{"formula": "rhombohedral SrZnOSe", "sg": "R3m", "case": "gap: G0W0, wavelength: 193, period: 100, width: 30, height: 150", "xc": "r2SCAN with the gap of G0W0 from r2SCAN, with independent particles", "193 nm refractive index (RI) of the film": 2.51, "film extinction coefficient at 193 nm": 1.05}
{"formula": "Cs2NbSBr5", "sg": "I4mm", "xc": "r²SCAN", "r2SCAN band gap without spin-orbit coupling [eV]": 1.55}
{"formula": "FeIrGaGe", "sg": "F-43m", "xc": "r²SCAN", "net spin moment [Bohr magnetons per atom]": 0.00}
{"formula": "rhombohedral ScIn(BO₃)₂", "sg": "R3̄", "case": "point defect Hᵢ, in the growth limit that most favours this defect", "xc": "r2SCAN with HSE06 band edges", "formation energy at the VBM for charge state +1 [eV]": -1.72, "formation energy at the VBM for charge state -1 [eV]": 6.41}